Within r2SCAN, Sc2RhCu (space group Fm-3m) is found to have an imaginary part of the interband dielectric function at 0.5 eV of 98, an imaginary part of the interband dielectric function at 0.75 eV of 28, an imaginary part of the interband dielectric function at 1 eV of 16, an imaginary part of the interband dielectric function at 1.25 eV of 11, an imaginary part of the interband dielectric function at 1.5 eV of 8.1 and an imaginary part of the interband dielectric function at 2 eV of 8.8.
Interstitial Ta in zinc-blende CdS (space group F-43m) was studied in DD-RSH-CAM (remark: further charges may be stable), where its (2+/+) double donor level above the valence band equals 2.19 eV and its (2+/+) double donor level below the conduction band equals 0.49 eV.
Ba5YO6 (space group C2/m) was studied in r2SCAN, where its absorption cross section per particle volume (C_abs/V) for a small sphere immersed in water, 400 to 700 nm equals 1.4 μm²/μm³ and its absorption cross section per particle volume (C_abs/V) for a small sphere immersed in water, 700 to 1350 nm equals 26 μm²/μm³.
LaAg (space group Cmcm) was studied in r2SCAN, where its CIELAB lightness L* equals 79, its CIELAB a* equals 3, its b* (CIELAB color) equals 10 and its chroma (C*_ab) equals 11.
fluorine in an interstitial site at the 4H-SiC(0001)/Ti3SiC2(0001) interface (3.05×10¹⁴ per cm²) was studied in HSE06 (remark: the cell has a built-in field; a lone dopant may differ; an idealized interface; the same calculation in r2SCAN failed its lab check on Si and Ge), where its n-type Schottky barrier height equals 0.67 eV and its p-type SBH equals 2.46 eV.
Within r²SCAN + SOC, CsTlMo2O8 (space group P-3m1) is found to have a spin splitting ΔE_VB of 0.00 meV, a valence-band spin-splitting strength α_v of 0.00 eV Å, an energy separation of the spin-split conduction bands of 0.00 meV and a linear spin-splitting coefficient of the conduction band of 0.00 eV Å.
Within LDA, beta-GaS (+2.4% shear strain between [1-100] and [0001]) is found to have a strain energy E_s of 0.466 meV atom⁻¹ and a shear stress σ_s of 0.296 GPa.
a (001)-oriented Ca2CoMnN2 surface (space group P42/mnm) was studied in r2SCAN, where its γ_surf equals 1.28 J/m².
Ti(Al) in MgAl2TiO6 (space group R3) (site 3a at 0 0 0.21, in the growth that favours it most) was studied in r²SCAN with HSE06 band edges, where its defect formation energy ΔH_D,q (q = +1, E_F = E_V) equals -3.63 eV and its defect formation energy ΔH_D,q (q = -1, E_F = E_V) equals 5.00 eV.
Y3CoZn (space group P-1) was studied in r2SCAN, where its elastic constant C44 equals 26.0 GPa, its elastic constant C55 equals 11.5 GPa, its elastic constant C66 equals 25.8 GPa, its elastic constant C14 equals 2.1 GPa, its elastic constant C15 equals 9.1 GPa and its elastic constant C16 equals 9.9 GPa.
Within r²SCAN+rVV10, SrSb (space group P63/mmc) is found to have a reflectance dip wavelength of 640 nm and a R at the reflectance dip of 32 %.
HfTi6Mn2 (space group C2/m) was studied in r2SCAN, where its imaginary part of the interband dielectric function at 0.5 eV equals 72, its imaginary part of the interband dielectric function at 0.75 eV equals 39, its imaginary part of the interband dielectric function at 1 eV equals 32, its imaginary part of the interband dielectric function at 1.25 eV equals 29, its imaginary part of the interband dielectric function at 1.5 eV equals 26 and its imaginary part of the interband dielectric function at 2 eV equals 28.
Within r2SCAN, ordered Hf0.8Ti0.2C (space group I4/m) is found to have a bandgap calculated with spin–orbit coupling (SOC) of 0.00 eV.
Within r2SCAN, Ca2MgPd3Sn4 (space group P-4m2) is found to have an optical reflectivity R at 450 nm of 32 %, an optical reflectivity R at 550 nm of 57 %, an optical reflectivity R at 633 nm of 70 % and an optical reflectivity R at 650 nm of 71 %.
Within r²SCAN+rVV10, SiCl3F (space group Pnma) is found to have a b-axis hole effective mass of 3.5 m₀, a c-axis hole effective mass of 7.6 m₀ and a hole effective mass along [100] of 24 m₀.
Within r2SCAN, Rb2PdBr3I (space group Amm2) is found to have a bulk modulus of 11 GPa.
Within r2SCAN, La2RhIr (space group Amm2) is found to have an enthalpy of formation of -0.76 eV/atom.
ordered Mo0.5W2.5Ir2Ni (space group Cm) (+1.2% biaxial strain in the (001) plane) was studied in r2SCAN, where its lattice constant a equals 27.03 Å, its unit cell dimension b equals 2.787 Å, its cell length c equals 4.725 Å, its density equals 18.04 g/cm3, its average distance from each atom to its closest neighbor equals 2.689 Å and its distance from nickel to the closest atom in its first coordination shell equals 2.633 Å.
Sc2Ru5GaSi2 (space group P4/mbm) was studied in r2SCAN, where its atomic volume equals 14.8 A^3/atom.
Within r²SCAN, without spin-orbit coupling, over all directions, CaSc2S4 (space group Pnma) is found to have an electron effective mass of 0.70 m₀.
Within r2SCAN, SnAs3 (space group Pnnm) is found to have a bulk modulus of 25 GPa.
Within HSE06, LaCm3(PO4)4 (space group Cm) is found to have a calculated VBM–CBM gap of 6.93 eV.
TiFeAs (space group P-62m) was studied in PBEsol+SOC, where its average DOS within approximately ±0.2 eV of the Fermi level equals 0.850 states/eV per atom.
Within r²SCAN+rVV10, Rb2LiCrS4 (space group Fddd) is found to have an enthalpy of formation of -1.13 eV/atom.